DFT results

r²SCAN predicts that the (101) surface plane of CsNaMoO₄·2H₂O (space group No. 19) (top layer O, then Cs, from the bulk band edges) has a surface ionization potential (IP) of 6.44 eV.

PBE0@PBE predicts that the (100) surface plane of t-hafnium oxide (7.1 Å slab) (remark: doubtful: the cells may differ in a second way, such as a distortion that only some of them made, so their differences needn't come from the stated change) has a surface ionization potential (IP) of 7.42 eV.

r²SCAN gives the (101) surface plane of AgCd₂AlS₄ (space group No. 121) a surface ionization potential (IP) of 6.02 eV.

r2SCAN+rVV10 gives the (001) surface plane of hexafluoroethane (space group No. 12) a surface ionization potential (IP) of 9.73 eV.

r²SCAN gives the (001) surface plane of BeTl₂GeTe₄ (space group No. 121) (16.4 Å slab) a surface ionization potential (IP) of 4.95 eV.

r²SCAN predicts that the (100) surface plane of zinc pyroarsenate (space group No. 15) has a surface ionization potential (IP) of 7.99 eV.

r2SCAN+rVV10 predicts that the (011̄2) surface plane of AcAgS₂ (space group No. 166) has a surface ionization potential (IP) of 5.60 eV.

r²SCAN gives the (110) surface plane of Zn₈Se₇S (space group No. 216) (top layer Zn₄Se₃S, then Zn₄Se₄, from the bulk band edges) a surface ionization potential (IP) of 5.95 eV.

TPSS predicts that the (001) surface plane of KTlCl₄ (space group No. 88) (11.3 Å slab) has a surface ionization potential (IP) of 7.77 eV.

r²SCAN gives the (110) surface of GaAl3N4 (space group P-43m) (ending in Al2N2 over GaAlN2, from the bulk band edges) a surface ionization potential (IP) of 6.28 eV.

r2SCAN+rVV10 predicts that the (100) surface plane of Mg₂ZnAs₂ (space group No. 43) has a surface ionization potential (IP) of 5.10 eV.

r²SCAN predicts that the (111̄) surface plane of KCdAlP₂ (space group No. 10) has a surface ionization potential (IP) of 4.04 eV.

r2SCAN+rVV10 gives the (001) surface plane of YAsTe (space group No. 62) (top layer Y, then Te, from the bulk band edges) a surface ionization potential (IP) of 4.41 eV.

HSE06 predicts that the (101) surface of Cs2ReO3Cl3 (space group Pnma) (ending in 2 Cl over CsCl, from the bulk band edges) has a surface ionization potential (IP) of 7.50 eV.

HSE06 gives the (110) surface of Ga4SnSb2Se (space group I-42m) (ending in half a plane of Ga2Sb2 over Ga2SnSe, from the bulk band edges) a surface ionization potential (IP) of 5.00 eV.

PBEsol predicts that a 2D sheet of HfZr₃S₈ has an ionization potential (IP) of 6.35 eV.

r²SCAN gives the (011̄5) surface plane of 3R-copper scandium oxide (top layer half a layer of Cu, then ScO₂, from the bulk band edges) a surface ionization potential (IP) of 4.56 eV.

r²SCAN predicts that the (10-1) surface of LiTi2N3 (space group C2/c) has a surface ionization potential (IP) of 4.87 eV.

HSE06 predicts that the (210) surface plane of Ba₂Sr₂Bi₂O (space group No. 139) (top layer Ba₂Sr₂Bi₂O, then Ba₂Sr₂Bi₂O, from the bulk band edges) has a surface ionization potential (IP) of 3.27 eV.

HSE06 predicts that the (101̄2) surface plane of TlScMo₂O₈ (space group No. 164) (top layer O, then O, from the bulk band edges) has a surface ionization potential (IP) of 8.59 eV.

r²SCAN gives the (110) surface plane of GaCrTaO₆ (space group No. 102) (top layer 3 O, then Ga₂Cr₂Ta₂O₆, from the bulk band edges) a surface ionization potential (IP) of 6.66 eV.

r²SCAN gives the (101) surface plane of LaY(AsO₄)₂ (space group No. 82) (top layer La, then O, from the bulk band edges) a surface ionization potential (IP) of 5.42 eV.

r2SCAN+rVV10 gives the (010) surface plane of scandium vanadate (space group No. 13) (5.2 Å slab) a surface ionization potential (IP) of 8.10 eV.

r²SCAN gives the (110) surface of Ga8BiAs7 (space group F-43m) (ending in Ga over Ga2As4, from the bulk band edges) a surface ionization potential (IP) of 4.80 eV.

r2SCAN+rVV10 gives the (010) surface plane of sodium tetraiodoaluminate (space group No. 62) (top layer half a layer of I, then NaAlI₂, from the bulk band edges) a surface ionization potential (IP) of 6.85 eV.

LDA predicts that a 2D sheet of HfZr₂S₃Se₃ has an ionization potential (IP) of 6.04 eV.

r²SCAN gives the (110) surface plane of Ca₂PdO₄ (space group No. 55) (top layer Ca, then O and O, from the bulk band edges) a surface ionization potential (IP) of 3.62 eV.

r2SCAN+rVV10 predicts that the (001) surface plane of C₂₀H₂₆CoF₈N₄O₁₀ (space group No. 2) (top layer half a layer of H, then 2 H (out of FH₂), CH (out of CFH) and H, from the bulk band edges) has a surface ionization potential (IP) of 4.53 eV.

HSE06 gives the (101) surface of Hf2NiRuSb2 (space group I-42d) (ending in HfSb over Ru, HfSb and Ru, from the bulk band edges) a surface ionization potential (IP) of 4.49 eV.

r²SCAN predicts that the (011) surface plane of PdU₂S₄ (space group No. 43) (top layer S, then Pd, from the bulk band edges) has a surface ionization potential (IP) of 5.00 eV.

HISS predicts that the (001) surface plane of YLF (space group No. 88) (10.7 Å slab) has a surface ionization potential (IP) of 11.23 eV.

r²SCAN predicts that the (001) surface plane of CaTi2O4-type magnesium aluminate (top layer MgO, then O, from the bulk band edges) has a surface ionization potential (IP) of 6.67 eV.